Simulation summary

compound & space group & method & result \\
\hline
tetragonal copper gold gallium selenide (CuAuGa$_{2}$Se$_{4}$) & I-4, tetragonal & r²SCAN & unit cell volume (16 atoms) 370.4 Å³ \\
cubic sodium vanadium telluride (Na$_{3}$VTe$_{4}$) & I-43m, cubic & PBEsol & cell volume V (16 atoms) 469.2 Å³; volume per atom 29.32 Å³ \\
orthorhombic Fe$_{3}$SiC & Cmcm, orthorhombic & PBEsol & unit cell volume 196.2 Å³; number of formula units Z 4 \\
trigonal calcium magnesium selenide (Ca$_{2}$MgSe$_{3}$) & P-3m1, trigonal & r²SCAN & unit cell volume 145.2 Å³; number of atoms in the cell 6 \\